First-principles data

- MgPRb (P4/nmm, no. 129): DFT (PBE) unit cell volume 164.3 Å³, number of atoms in the cell 6, volume per atom 27.38 Å³
- MnO4Pd (P21212, no. 18): r2SCAN+U conventional cell volume 117.5 Å³, number of atoms in the cell 12
- AgLa2Zn (P4/mmm, no. 123): BLYP cell volume V 114.5 Å³, number of atoms in the cell 4
- Zn6S3Te2Se (C2): Stillinger-Weber (force field) unit cell volume 558.9 Å³, number of formula units Z 2
- AgAlAuGaSe4 (I-4, no. 82): HISS+SOC conventional cell volume (16 atoms) 388.3 Å³
- Al2Ga3InP6 (R3, no. 146): PET-MAD-S 1.6+D3(BJ) (machine-learned potential) volume of the conventional unit cell (hexagonal axes, Z = 3) 752.6 Å³
- O4SiTi (P63mc, no. 186): r2SCAN meta-GGA unit cell volume 245.5 Å³, number of formula units Z 2
- Ag2GaSr (R-3m, no. 166): DFT (PBEsol) unit cell volume (hexagonal axes) 283.9 Å³, number of formula units Z 3, volume per atom 23.66 Å³